Calculated properties

formula  space group  method  remark  result
AuPS2  Pm  r2SCAN+rVV10 and r2SCAN  signs depend on the cell's orientation  piezoelectric modulus d11 1.7 pC/N; piezoelectric modulus d12 -0.6 pC/N; piezoelectric modulus d13 -2.0 pC/N; piezoelectric modulus d15 8.4 pC/N; piezoelectric modulus d24 11.8 pC/N; piezoelectric modulus d26 70.7 pC/N
WCoLaNaO6  P2_1  r2SCAN+U and HSE06  signs depend on the cell's orientation  piezoelectric modulus d14 -1.5 pC/N; piezoelectric modulus d16 -1.2 pC/N; piezoelectric modulus d21 1.8 pC/N; piezoelectric modulus d22 -2.6 pC/N; piezoelectric modulus d23 -2.9 pC/N; piezoelectric modulus d25 1.8 pC/N
BaCa2WN4  Pmn21  r2SCAN meta-GGA  signs depend on the cell's orientation  piezoelectric modulus d15 5.2 pC/N; piezoelectric modulus d24 13.5 pC/N; piezoelectric modulus d31 16.0 pC/N; piezoelectric modulus d32 -0.7 pC/N; piezoelectric modulus d33 -17.9 pC/N
Zn3MnO4  Pmn21  r2SCAN+U and HSE06  signs depend on the cell's orientation  piezoelectric modulus d15 14.4 pC/N; piezoelectric modulus d24 14.5 pC/N; piezoelectric modulus d31 6.9 pC/N; piezoelectric modulus d32 7.1 pC/N; piezoelectric modulus d33 -14.1 pC/N
27R-SiC  R3m  r2SCAN meta-GGA  signs depend on the cell's orientation  piezoelectric modulus d15 0.1 pC/N; piezoelectric modulus d22 0.0 pC/N; piezoelectric modulus d31 -0.1 pC/N; piezoelectric modulus d33 0.2 pC/N
Sm3NaGeS7  P6_3  r2SCAN meta-GGA  signs depend on the cell's orientation  piezoelectric modulus d14 -2.2 pC/N; piezoelectric modulus d15 -4.7 pC/N; piezoelectric modulus d31 -15.4 pC/N; piezoelectric modulus d33 37.8 pC/N
ZnInF4 (zinc indium fluoride)  P1  r2SCAN meta-GGA  signs depend on the cell's orientation  piezoelectric modulus d21 2.6 pC/N; piezoelectric modulus d22 -0.1 pC/N; piezoelectric modulus d23 -5.7 pC/N; piezoelectric modulus d24 11.3 pC/N; piezoelectric modulus d25 2.2 pC/N; piezoelectric modulus d26 3.7 pC/N
MgCdTeSe  Cc  r2SCAN+rVV10 and r2SCAN  signs depend on the cell's orientation  piezoelectric modulus d31 3.8 pC/N; piezoelectric modulus d32 -4.0 pC/N; piezoelectric modulus d33 0.2 pC/N; piezoelectric modulus d35 0.3 pC/N